{"compound": "scheelite-type bismuth arsenate", "system": "-1% isotropic strain within the (110) plane", "method": "HSE06 hybrid DFT", "calculated smallest direct gap [eV]": 4.511}
{"compound": "FeC4O4", "space_group": "Ibam", "system": "-1% [100] uniaxial strain", "method": "r2SCAN0", "calculated smallest direct gap [eV]": 4.238}
{"compound": "zinc-blende cadmium selenide", "system": "+2% [110] uniaxial strain", "method": "M08-HX", "calculated smallest direct gap [eV]": 3.691, "measured": "unstrained CdSe (zincblende, F-43m): band gap 1.67 eV"}
{"compound": "gamma′-gallium selenide", "system": "-4.5% (0001) biaxial strain, out-of-plane dimension fixed", "method": "HSEsol", "calculated smallest direct gap [eV]": 2.724, "measured": "unstrained GaSe (hexagonal layered): smallest direct gap 2.2 eV"}